Calculated properties

At the r2SCAN+rVV10 level, WRe2S5Te in No. 156 shows a unit-cell volume of 171.0 Å³, a number of atoms in the cell of 9 and a volume per atom of 19.00 Å³. According to PBE, La2FeAlO6 in No. 148 (remark: not the ground state) has a unit cell volume (hexagonal axes, Z = 3) of 354.9 Å³. At the r2SCAN level, Fe5CoGa6 in No. 65 shows a unit cell volume (Z = 2) of 306.2 Å³ and a volume per atom of 12.76 Å³. At the r2SCAN level, CaCu4SbAs in No. 65 shows a unit cell volume (28 atoms) of 471.4 Å³. According to r2SCAN, TaNb5Ru6 in No. 65 has a cell volume V of 380.4 Å³ and a number of atoms in the cell of 24. According to SOGGA11, K2RhO2F in P-3m1 has a volume of the conventional unit cell of 93.59 Å³ and a number of atoms in the cell of 6. According to r2SCAN, Sr2LuTaO6 in No. 87 has a cell volume V (20 atoms) of 276.8 Å³. According to r2SCAN+U, BaFe2O4 in Cmc21 has a cell volume (Z = 8) of 872.5 Å³. At the PBEsol level, Ba2SrPbO in No. 123 shows a unit-cell volume of 153.3 Å³, a number of formula units Z of 1 and a volume per atom of 30.66 Å³. According to optB86b-vdW, CsZnSb in No. 194 has a conventional cell volume (Z = 2) of 215.1 Å³. At the PBE level, Tb2MnCrC4 in No. 59 shows a cell volume of 193.4 Å³ and a number of atoms in the cell of 16. According to r2SCAN, Sr2Bi in No. 139 has a unit cell volume of 474.0 Å³, a number of atoms in the cell of 12 and a volume per atom of 39.50 Å³. According to r2SCAN, Sc2Ta4C3P3 in No. 15 has a conventional cell volume of 666.7 Å³ and a number of formula units Z of 4. According to r2SCAN, TaNbInB in No. 164 has a cell volume V (8 atoms) of 130.9 Å³. According to r2SCAN+D3(BJ), wurtzite ZnTe has a unit cell volume of 111.0 Å³ and a number of formula units Z of 2. At the r2SCAN level, Sr5CaSn2O2 in No. 139 shows a cell volume of 528.7 Å³ and a number of formula units Z of 2.